Computed values

Q: What does LDA give for Ru1 Si2 (Fm-3m, no. 225)?
A: The conventional cell volume is 175.6 Å³ and the number of formula units Z is 4.

Task: estimate the PBEsol result for TiRu6Rh (Fm-3m).
Answer: unit cell volume 433.7 Å³ and number of formula units Z 4

Task: estimate the r2SCAN result for As3 Ba4 O14 Sb1 (C2/m, no. 12).
Answer: unit cell volume 594.0 Å³ and number of atoms in the cell 44

Q: What does PBEsol give for Ca5 Ga2 Sr1 Zn4 (P3m1, no. 156)?
A: The unit-cell volume (12 atoms) is 291.9 Å³.

Q: What does rVV10 give for TiSnPt3Se10 (P3m1)?
A: The volume of the conventional unit cell (Z = 1) is 346.7 Å³.

Q: What does PBEsol give for NbZn2Ga (P4/mmm)?
A: The unit cell volume (Z = 1) is 58.84 Å³ and the volume per atom is 14.71 Å³.

Q: What does r2SCAN give for Ac1 Cs3 F6 (R3, no. 146)?
A: The cell volume (hexagonal axes, 30 atoms) is 808.5 Å³.

Task: estimate the r2SCAN result for tetragonal BTO.
Answer: volume of the conventional unit cell (5 atoms) 64.90 Å³ and volume per atom 12.98 Å³

Task: estimate the PBE result for Co3 Ga1 Sm3 (Cmcm, no. 63).
Answer: volume of the conventional unit cell 555.0 Å³, number of atoms in the cell 28 and volume per atom 19.82 Å³

Q: What does r2SCAN give for Au1 La2 Pd1 (P21/m, no. 11)?
A: The conventional cell volume (Z = 2) is 212.7 Å³ and the volume per atom is 26.59 Å³.

Q: What does PBEsol+D3 give for Mg1 Sr1 Zn4 (P6/mmm, no. 191)?
A: The unit cell volume (6 atoms) is 116.6 Å³ and the volume per atom is 19.44 Å³.

Task: estimate the optB86b-vdW result for L12 Pt3Mg.
Answer: cell volume 61.02 Å³ and number of formula units Z 1